HSE gives Mg3GaAlN4 [Cc] an a of 10.02 angstrom, a length of lattice vector b of 7.197 angstrom and a unit-cell parameter c of 5.505 angstrom.

GGA-PBEsol gives Pt6Si5 [P21/m] an electron–phonon mass-enhancement parameter λ of 0.31, a percentage of the electron-phonon coupling constant λ from the three lowest branches of 39 %, a superconducting critical temperature T_c of 0.00 K, a T_c (anisotropic) of 0.00 K, a phonon-enhanced Sommerfeld coefficient of 4.3 mJ/(K² mol of formula units) and a D(E_F) including both spins of 0.13 per eV per atom.